First-principles data

MnCuP2Se6 (C2) was studied in r2SCAN+rVV10, where its volume of the unit cell (Z = 2) equals 452.4 Å³.
Within DFT-r2SCAN, aluminum tetraoxycarbide (Cmc21) is found to have a unit cell volume (Z = 4) of 445.7 Å³.
Within DFT-PBE, scheelite-type BaMoO4 (I41/a) is found to have a volume of the unit cell (24 atoms) of 419.0 Å³.
Within DFT-PBEsol, ordered Zr0.5Hf0.5O2 (Cmmm) is found to have a unit cell volume (12 atoms) of 150.4 Å³ and a volume per atom of 12.54 Å³.